Calculated properties

MACE-MPA-0 (machine-learned potential) gives NaLi₂YSb₂ (P-3m1) a conventional cell volume (Z = 1) of 137.6 Å³ and a volume per atom of 22.94 Å³.

r²SCAN predicts that PtGeS (Pca2₁) has a volume of the conventional unit cell (12 atoms) of 205.4 Å³.

r2SCAN+rVV10 predicts that BaTeF₆ (P2₁) has a unit cell volume of 239.0 Å³ and a number of formula units Z of 2.

r²SCAN predicts that Ba₃MgAl₈ (Pmm2) has a unit cell volume of 310.4 Å³, a number of atoms in the cell of 12 and a volume per atom of 25.87 Å³.

SG4 predicts that Sr₂CaGeO (P4/mmm) has a unit cell volume of 118.6 Å³ and a number of formula units Z of 1.

HSE06 gives MgAg₂SiSe₄ (I-42m) a cell volume of 406.0 Å³, a number of formula units Z of 2 and a volume per atom of 25.37 Å³.

r2SCAN+U gives Rb3CuHg2F9 (C2/m) a unit-cell volume (Z = 2) of 505.2 Å³.

vdW-DF3-opt2 predicts that Sc₅Pb₃ (P6₃/mcm) has a cell volume V of 381.6 Å³, a number of atoms in the cell of 16 and a volume per atom of 23.85 Å³.

CHGNet 0.3.0 (machine-learned potential) gives Cd₃HgSe₄ (Amm2) a cell volume of 482.3 Å³ and a number of formula units Z of 2.

r²SCAN predicts that La₃Co₂Ga₂ (Immm) has a volume of the unit cell (Z = 2) of 337.1 Å³ and a volume per atom of 24.08 Å³.

AM05 gives BiNbSe₄ (Cmmm) a unit cell volume (12 atoms) of 333.3 Å³ and a volume per atom of 27.78 Å³.

r²SCAN predicts that Hf4S7Se (R3m) has a unit cell volume (hexagonal axes) of 845.6 Å³ and a number of formula units Z of 3.

r²SCAN gives delafossite YCuO₂ (R-3m) a unit cell volume (hexagonal axes, 12 atoms) of 184.1 Å³ and a volume per atom of 15.35 Å³.

CHGNet 0.3.0 (machine-learned potential) gives TaMoN2 (P-6m2) a unit cell volume of 84.60 Å³ and a number of atoms in the cell of 8.

r²SCAN predicts that Ag₅BiS₆ (C2/m) has a unit cell volume of 487.7 Å³, a number of atoms in the cell of 24 and a volume per atom of 20.32 Å³.

PBEsol gives ordered Ga₀.₇₅Al₀.₂₅Sb₀.₇₅As₀.₂₅ (Pm) a volume of the conventional unit cell (8 atoms) of 217.4 Å³.